We ran r2SCAN on Sc₂MgHf (P4/mmm) and found that its enthalpy of formation is 0.0 eV/atom.